Calculated properties

With rVV10, we obtain for C2H8MgN2O4S2 in P21/c (at 8 GPa) (remark: doubtful) a hole effective mass m_h* harmonically averaged over directions of 3.326 mₑ.
Calculations on Ba3SrGe2O8 in Amm2 (+4.5% shear strain between [100] and [010]) with mBJ yield a hole effective mass m_h* harmonically averaged over directions of 2.177 mₑ.
With TPSS, we obtain for LiCuZnHfS4 in P222 (-2% uniaxial strain along [010]) a hole effective mass m_h* harmonically averaged over directions of 1.520 mₑ.
With WC, we obtain for Y2BiSbTe6 in Pm a hole effective mass m_h* harmonically averaged over directions of 0.387 mₑ.
With DFT (r2SCAN), we obtain for Rb3NbO4 in I-42m (+1.5% biaxial strain in the (100) plane) a hole effective mass m_h* harmonically averaged over directions of 3.887 mₑ, an E_strain of 1.015 meV atom⁻¹ and a mean in-plane stress σ_∥ (positive = tensile) of 0.502 GPa.
Calculations on GaAlSeS in P3m1 with r2SCAN+D3(BJ) yield a hole effective mass m_h* harmonically averaged over directions of 0.504 mₑ.
With DFT (PBEsol), we obtain for CaOF in C2/m (+1.2% biaxial strain in the (001) plane) (remark: doubtful) a hole effective mass m_h* harmonically averaged over directions of 7.641 mₑ.
Calculations on Pb3MgSe4 in R-3m with DFT-LDA yield a hole effective mass m_h* harmonically averaged over directions of 0.132 mₑ.
Calculations on MgZn2In2Se6 in P1 with DFT (r2SCAN) yield a hole effective mass m_h* harmonically averaged over directions of 0.447 mₑ, a Voigt–Reuss–Hill shear modulus of 19.53 GPa, a VRH Young's modulus of 50.26 GPa, a highest Γ-point phonon frequency of the simulation cell of 312.6 1/cm, a mixing energy relative to Zn3In2Se6 and Mg3In2Se6 in the R3 structure of 1.554 meV atom⁻¹ and a VRH Poisson's ratio of 0.287.
With DFT (r2SCAN), we obtain for Cu2C2N2TeSe in P3m1 a hole effective mass m_h* harmonically averaged over directions of 0.450 mₑ.
Calculations on C6HBr2N3O6 in C2 (at 1.5 GPa) with DFT (r2SCAN) (remark: doubtful) yield a hole effective mass m_h* harmonically averaged over directions of 3.099 mₑ.
With r2SCAN+D3(BJ), we obtain for C7H5NS5 in P-1 (-1.5% uniaxial strain along [100]) (remark: doubtful) a hole effective mass m_h* harmonically averaged over directions of 1.706 mₑ.